Bi3Cl2LiO4 (space group Amm2, No. 38)
functional: hybrid DFT (HSE06)
calculated band gap: 3.59 eV

ZrTe3 (space group P21/m), sheet, 3 layers
functional: r²SCAN+D3(BJ)
remark: doubtful
cleaving energy: 0.35 J/m^2

Zr2TaC2 (space group C2/c), (10-1) surface
functional: DFT (r2SCAN)
WF: 3.51 eV

F3LiMg (space group R3c, No. 161)
functional: hybrid DFT (HSE06)
calculated band gap: 10.13 eV

PtSc3Si3 (space group C2/m, No. 12)
functional: DFT (r2SCAN)
density of states at the Fermi level: 0.41 per eV per atom

SiSnZr4 (space group P4/mcc, No. 124)
functional: DFT (r2SCAN)
imaginary part of the interband dielectric function at 3 eV: 13
imaginary part of the interband dielectric function at 5 eV: 10

C2Nb2Sc (space group C2/c, No. 15)
functional: DFT (r2SCAN)
interband ε2 averaged over 800–2500 nm: 37

AcCsO2 (space group R-3m, No. 166)
functional: r²SCAN shifted to the HSE06 gap
refractive index extrapolated to infinite wavelength: 1.88
ion-clamped dielectric constant: 3.55
index of refraction n for 589 nm light: 1.92
zero-frequency electronic birefringence Δn(0): 0.045
birefringence Δn at 589 nm: 0.050
Abbe number: 35